{"compound": "CuAuAl2Te4", "space_group": "I-42m, No. 121", "method": "r2SCAN", "density ρ [g cm⁻³]": 5.98, "E_compound − E_competing phases [meV atom⁻¹]": 35, "cohesive energy E_c [eV atom⁻¹]": 3.32}
{"compound": "Pd4PtSnP", "space_group": "P4/nmm", "method": "r2SCAN", "density ρ [g cm⁻³]": 11.65, "E_compound − E_competing phases [meV atom⁻¹]": 68, "cohesive energy E_c [eV atom⁻¹]": 4.58, "DOS at the Fermi level [per eV per atom]": 0.46}
{"compound": "BaMgF4", "space_group": "Cmc2_1, No. 36", "method": "r²SCAN+rVV10", "density ρ [g cm⁻³]": 4.64, "E_compound − E_competing phases [meV atom⁻¹]": 8, "cohesive energy E_c [eV atom⁻¹]": 5.33, "measured": "density = 4.539 g/cm³ (orthorhombic, 293 K, X-ray density)"}
{"compound": "Ca3Sb2I6", "space_group": "R-3m, No. 166", "method": "optB86b-vdW", "density ρ [g cm⁻³]": 4.41, "E_compound − E_competing phases [meV atom⁻¹]": 37}